Calculated properties

With DD-RSH-CAM with spin-orbit coupling, we obtain for lutetium digermanate (C2/m) a theoretical energy by which the lowest direct gap exceeds the band gap with the DD-RSH-CAM functional of 0.00 eV.
With DD-RSH-CAM with spin-orbit coupling, we obtain for BaSiTeO6 (P312) a theoretical energy by which the lowest direct gap exceeds the band gap with the DD-RSH-CAM functional of 0.18 eV.
With DD-RSH-CAM, we obtain for orthorhombic lithium magnesium nitride a theoretical energy by which the lowest direct gap exceeds the band gap with the DD-RSH-CAM functional of 0.00 eV.
Calculations on Si2BAs (I-42d) with DD-RSH-CAM with spin-orbit coupling yield a theoretical energy by which the lowest direct gap exceeds the band gap with the DD-RSH-CAM functional of 0.00 eV.